## B20 PtAl (P213)
EAM (force field) results
volume of the conventional unit cell (8 atoms): 122.5 Å³

## Pb2LaS3 (P-3m1)
PBEsol results
volume of the conventional unit cell (6 atoms): 157.2 Å³
volume per atom: 26.19 Å³

## Ca4SiP4 (#137)
r2SCAN results
volume of the conventional unit cell (18 atoms): 416.9 Å³
volume per atom: 23.16 Å³

## ordered Ge0.2Si0.8 (#166)
GFN1-xTB (tight binding) results
volume of the conventional unit cell (hexagonal axes, 30 atoms): 670.5 Å³